Calculations on Al2PAs in P-4m2, No. 115 with GFN1-xTB (tight binding) yield a volume of the conventional unit cell of 85.80 Å³, a number of formula units Z of 1 and a volume per atom of 21.45 Å³.